Simulation summary

Q: What does r2SCAN with HSE06's shift give for amorphous Hf78Mg22 oxide (remark: a learned potential made the glass)?
A: The computed Tauc gap is 5.583 eV and the refractive index at 633 nm is 2.037.

Task: estimate the DFT (r2SCAN) result for a (11-20) slab of Al4P2AsSb (P3m1) (4.0 Å film).
Answer: surface ionization energy 5.84 eV